Computed values

Li3 Lu1 Sc2 Te6 (space group P-31m) by GGA-PBEsol → bulk modulus K 38 GPa
Fm-3m Ag(100) on Fm-3m CaTe(100) by r2SCAN+rVV10 → shortest interfacial contact distance 2.99 angstrom, interface dipole 1.05 eV
ordered In0.125Ga0.875As (space group F-43m), C_As, Wyck. 16e, frac. coords 0.13 0.13 0.13, defect's lowest-energy growth limit by r2SCAN with HSE06 band edges → charge-state 0 formation energy (EF at the VB maximum) 2.18 eV, charge-state -1 formation energy (EF at the VB maximum) 2.21 eV
Pb5V3O12Cl (space group P63/m) by r2SCAN shifted to the HSE06 gap → ordinary index no at 589 nm (E ⊥ c) 2.29, refractive index for 589 nm light polarised parallel to the c-axis 2.27 [experiment: refractive index = 2.416 (apatite, at 589 nm, in the basal plane), refractive index = 2.35 (apatite, at 589 nm, along c)]
Ca4Nb2O9 (space group P-1) by HSE → theoretical electronic band gap Eg with SOC included 4.07 eV
Nb1 Re1 Si1 (space group P-62m) by r²SCAN → Vzz(Nb) 7.48 ×10²¹ V/m², EFG asymmetry parameter η at the Nb site 0.05, modulus of the niobium nuclear quadrupole coupling e²Qq/h 57.8 MHz, Nb NQR frequency ν_NQR (highest line) 9.64 MHz, Vzz(Re) 16.9 ×10²¹ V/m², EFG asymmetry parameter η at the Re site 0.07
Ag1 Cu1 Sn1 (space group I4mm) by HSEsol (remark: doubtful) → ⟨vF⟩ 12.27 10⁵ m/s
cubic Yb(110) on top of antiperovskite Sr3BiN(110) by r2SCAN+rVV10 with HSE06 band edges (remark: this method failed a lab check: a barrier's change between two metals on one substrate) → Schottky barrier to the conduction band 0.67 eV